Computed values

tetragonal CaRh2ZnP (P4/nmm) was studied in r2SCAN, where its volume of the unit cell equals 164.5 Å³ and its number of formula units Z equals 2.